Computed values

r2SCAN meta-GGA predicts that SrCaSiS4 (Ama2, no. 40) has a volume of 24.4 Å³ per atom. GGA-PBEsol gives D03 Fe3Ga a lowest optical phonon at the zone centre (negative if imaginary) of 213.0 cm⁻¹. r²SCAN+U gives BiCr(SeO3)3 (P212121, no. 19) an electrons per atom (filled shells, Bi 6s) of 1.8, a band centre from the valence band top (filled shells, Bi 6s) of -8.72 eV, an electrons per atom (filled shells, Bi 6p) of 1.3, a band centre from the valence band top (filled shells, Bi 6p) of -4.36 eV, an electrons per atom (filled shells, Cr 3d) of 4.0 and a band centre from the valence band top (filled shells, Cr 3d) of -2.12 eV. r²SCAN+rVV10 gives cubic Si(110) covered by tetragonal PbTiO3(100) a work of separation of 1.43 J/m², a shortest distance across of 1.64 Å and an interface dipole of -1.18 eV. r²SCAN with HSE06 band edges predicts that zirconium substituting for lanthanum (ZrLa) in Ruddlesden-Popper SrLa2Al2O7 (under the most favorable growth conditions for the defect) (remark: further charges may be stable) has a formation energy with Fermi level in mid gap of -0.08 eV. HSE06 with spin–orbit coupling gives electron transport in RbBO2 (R-3c, no. 167) a Seebeck coefficient at 900 K (doping 1e+18 per cm³) of -556 μV/K, a Seebeck coefficient at 900 K (doping 1e+19 per cm³) of -359 μV/K and a Seebeck coefficient at 900 K (doping 1e+20 per cm³) of -173 μV/K. r²SCAN+rVV10 gives Na2SiSe4 (C2/m, no. 12) a mean Bader basin volume (Na) of 10.8 Å³, a mean Bader basin volume (Si) of 7.8 Å³ and a mean Bader basin volume (Se) of 38.6 Å³. r2SCAN meta-GGA gives ScCo (Cmcm, no. 63) a largest spin moment within a sphere of 1.33 μB.